r²SCAN+rVV10 run on rhombohedral antimony in R3̄m finished: monolayer ionization energy = 5.07 eV, electron affinity of the monolayer = 3.56 eV, layer thickness between outermost atomic planes = 1.62 Å, single-layer strain on separation from the parent crystal = -5.9 %, stacking period per layer in the parent crystal = 3.78 Å, shortest interlayer contact distance d_min = 3.38 Å